DFT results

According to SevenNet-0 (machine-learned potential), MgZn5Te6 in P3m1 has a unit cell volume of 364.6 Å³ and a number of atoms in the cell of 12.